Task: estimate the vdW-DF-cx result for Mg$_{4}$Ag$_{5}$Zn (110) in No. 123 (6.9 Å film) (remark: doubtful: it includes the strain energy of another functional's geometry).
Answer: surface formation energy 1.20 J m⁻²

Q: What does DFT (r2SCAN) give for Co$_{4}$Pt (121) in No. 87?
A: The surface formation energy is 2.00 J m⁻².

Q: What does r²SCAN+rVV10 give for the (102) surface of Mg2CdZnSe4 in I-42m (ending in Mg2CdZnSe4 over Mg2CdZnSe4)?
A: The surface formation energy is 0.57 J m⁻².

Q: What does DFT (r2SCAN) give for La$_{3}$Cu$_{3}$Bi$_{4}$ (321) in No. 220 (remark: may be polar)?
A: The surface formation energy is 0.97 J m⁻².

Q: What does DFT (r2SCAN) give for Ge$_{2}$As$_{3}$P (100) in No. 25?
A: The surface formation energy is 0.72 J m⁻².

Task: estimate the DFT (r2SCAN) result for Li$_{13}$InNb$_{14}$O$_{28}$ (0001) in No. 143 (remark: may be polar).
Answer: surface formation energy 1.82 J m⁻²

Q: What does DFT (r2SCAN) give for Sc$_{3}$Se$_{3}$S (110) in No. 214?
A: The surface formation energy is 0.65 J m⁻².

In the lab, CdO (Fm-3m) shows a mean surface energy of 0.5 J/m² (rough surface enthalpy from heat of dissolution of powder, heat of solution calorimetry).
Q: What does DFT (r2SCAN) give for wurtzite CdO (20$\bar{2}$1) (remark: may be polar)?
A: The surface formation energy is 1.08 J m⁻².

Task: estimate the r²SCAN+rVV10 result for the (01-12) surface of Ca4Mg2Sb2S3 in P-3m1.
Answer: surface formation energy 0.65 J m⁻²

Task: estimate the DFT (r2SCAN) result for BaIrIn$_{2}$ (001) in No. 63 (terminated by In over BaIr).
Answer: surface formation energy 0.81 J m⁻²

Q: What does hybrid DFT (HSE06) give for RhPtCu$_{2}$ (11$\bar{2}$0) in No. 160 (6.6 Å film) (remark: doubtful: it includes the strain energy of another functional's geometry)?
A: The surface formation energy is 1.91 J m⁻².

Q: What does HISS give for the (001) surface of NbCuTe2 in P21/m (6.9 Å film) (remark: doubtful: it includes the strain energy of another functional's geometry)?
A: The surface formation energy is 0.45 J m⁻².

Q: What does r²SCAN+rVV10 give for vacancy-ordered double perovskite Rb$_{2}$PdBr$_{6}$ (331) (terminated by 2 Br (out of RbBr$_{3}$) over RbBr (out of RbBr$_{3}$) and Pd)?
A: The surface formation energy is 0.22 J m⁻².

Task: estimate the DFT (r2SCAN) result for Ni$_{8}$ZnSi$_{2}$ (011) in No. 71 (no spin).
Answer: surface formation energy 2.15 J m⁻²

Task: estimate the LAK result for the (100) surface of B3N2As in I-4m2 (4.2 Å film) (remark: doubtful: it includes the strain energy of another functional's geometry).
Answer: surface formation energy 0.89 J m⁻²

Task: estimate the DFT (r2SCAN) result for the (210) surface of Sc2BiTe in Pbcm.
Answer: surface formation energy 0.75 J m⁻²